Calculated properties

Calculations on a neutral O monovacancy (VO) (site 2 of 8) in MgCd2Zn5O8 (Pm) (simulation box of 32 atoms) with r²SCAN+rVV10 yield a computed largest eigenvalue gap in the neighborhood of the Fermi level of 0.424 eV and a computed electronic gap between occupied and empty levels of 0.424 eV.